DFT results

Sr2Rh5As4 in Fmmm
functional: DFT-r2SCAN
Rh 4d orbital occupancy per atom: 8.3
occupied Rh 4d band center relative to the Fermi level: -2.88 eV
As 4s orbital occupancy per atom: 1.6
occupied As 4s band center relative to the Fermi level: -12.17 eV
As 4p orbital occupancy per atom: 3.6
occupied As 4p band center relative to the Fermi level: -4.49 eV

KLaTeSe in R3m
functional: r2SCAN+rVV10
K 3p orbital occupancy per atom: 6.0
occupied K 3p band center relative to the valence band maximum: -13.29 eV
La 5d orbital occupancy per atom: 1.8
La 4f orbital occupancy per atom: 0.2
occupied La 4f band center relative to the valence band maximum: -0.85 eV
Te 5s orbital occupancy per atom: 1.7

C14H13AuClN3 in P-1
functional: r2SCAN+rVV10
N 2p orbital occupancy per atom: 3.3
occupied N 2p band center relative to the valence band maximum: -4.82 eV
H 1s orbital occupancy per atom: 0.7
occupied H 1s band center relative to the valence band maximum: -5.48 eV
Au 5d orbital occupancy per atom: 9.5
occupied Au 5d band center relative to the valence band maximum: -1.95 eV

SrPtGa2Ge in Imm2
functional: DFT-r2SCAN
Pt 5d orbital occupancy per atom: 9.1
occupied Pt 5d band center relative to the Fermi level: -3.27 eV
Ga 4s orbital occupancy per atom: 1.1
occupied Ga 4s band center relative to the Fermi level: -6.92 eV
Ga 4p orbital occupancy per atom: 2.3
occupied Ga 4p band center relative to the Fermi level: -3.60 eV

La8Ir5Cu in I-4
functional: DFT-r2SCAN
Cu 3d orbital occupancy per atom: 9.7
occupied Cu 3d band center relative to the Fermi level: -3.35 eV

Ca2LaCu2Ge2 in R-3m
functional: r2SCAN+rVV10
La 5d orbital occupancy per atom: 2.1
occupied La 5d band center relative to the Fermi level: -2.40 eV
La 4f orbital occupancy per atom: 0.2
occupied La 4f band center relative to the Fermi level: -1.53 eV
Cu 3d orbital occupancy per atom: 9.7
occupied Cu 3d band center relative to the Fermi level: -3.18 eV

BaMgIrGa2 in P4/mmm
functional: DFT-r2SCAN
Ba 5p orbital occupancy per atom: 5.9
occupied Ba 5p band center relative to the Fermi level: -14.24 eV
Ir 5d orbital occupancy per atom: 8.2
occupied Ir 5d band center relative to the Fermi level: -3.45 eV
Ga 4s orbital occupancy per atom: 1.4
occupied Ga 4s band center relative to the Fermi level: -6.64 eV

PdAg2Zn9 in P-1
functional: DFT-r2SCAN
Pd 4d orbital occupancy per atom: 9.6
occupied Pd 4d band center relative to the Fermi level: -3.34 eV
Ag 4d orbital occupancy per atom: 9.8
occupied Ag 4d band center relative to the Fermi level: -5.60 eV
Zn 3d orbital occupancy per atom: 10
occupied Zn 3d band center relative to the Fermi level: -7.83 eV

Sc5Pd2Ga5 in Immm
functional: DFT-r2SCAN
Sc 3d orbital occupancy per atom: 1.8
occupied Sc 3d band center relative to the Fermi level: -1.62 eV
Pd 4d orbital occupancy per atom: 9.2
occupied Pd 4d band center relative to the Fermi level: -3.71 eV
Ga 4s orbital occupancy per atom: 1.2
occupied Ga 4s band center relative to the Fermi level: -6.63 eV

AgAl3 in P-1
functional: DFT-r2SCAN
Ag 4d orbital occupancy per atom: 9.7
occupied Ag 4d band center relative to the Fermi level: -6.02 eV
Al 3p orbital occupancy per atom: 2.2
occupied Al 3p band center relative to the Fermi level: -4.47 eV

Ba2Rh2Zn3 in C2/m
functional: DFT-r2SCAN
Ba 5p orbital occupancy per atom: 6.0
occupied Ba 5p band center relative to the Fermi level: -13.85 eV
Rh 4d orbital occupancy per atom: 8.9
occupied Rh 4d band center relative to the Fermi level: -1.93 eV
Zn 3d orbital occupancy per atom: 10
occupied Zn 3d band center relative to the Fermi level: -7.21 eV

C2H8AsNO3 in P21
functional: r2SCAN+rVV10
C 2p orbital occupancy per atom: 2.8
occupied C 2p band center relative to the valence band maximum: -5.75 eV
H 1s orbital occupancy per atom: 0.6
occupied H 1s band center relative to the valence band maximum: -6.32 eV
As 4s orbital occupancy per atom: 1.3
occupied As 4s band center relative to the valence band maximum: -6.89 eV

VMo15 in Cmmm
functional: DFT-r2SCAN
V 3d orbital occupancy per atom: 3.8
occupied V 3d band center relative to the Fermi level: -1.94 eV
Mo 4d orbital occupancy per atom: 5.2
occupied Mo 4d band center relative to the Fermi level: -2.89 eV

LuFe4Al8 in I4/mmm
functional: DFT-r2SCAN
Lu 5d orbital occupancy per atom: 2.5
occupied Lu 5d band center relative to the Fermi level: -2.68 eV
Lu 4f orbital occupancy per atom: 14
occupied Lu 4f band center relative to the Fermi level: -4.71 eV
Fe 3d orbital occupancy per atom: 6.9
occupied Fe 3d band center relative to the Fermi level: -2.29 eV

TiVRh6 in P4/mmm
functional: DFT-r2SCAN
Ti 3d orbital occupancy per atom: 2.7
occupied Ti 3d band center relative to the Fermi level: -2.43 eV
V 3d orbital occupancy per atom: 3.7
occupied V 3d band center relative to the Fermi level: -2.32 eV
Rh 4d orbital occupancy per atom: 8.2
occupied Rh 4d band center relative to the Fermi level: -3.01 eV

C13H9ClCu2N4 in P-1
functional: r2SCAN+rVV10
Cu 3d orbital occupancy per atom: 9.7
occupied Cu 3d band center relative to the valence band maximum: -0.93 eV
C 2p orbital occupancy per atom: 2.5
occupied C 2p band center relative to the valence band maximum: -5.86 eV
N 2p orbital occupancy per atom: 3.3
occupied N 2p band center relative to the valence band maximum: -5.62 eV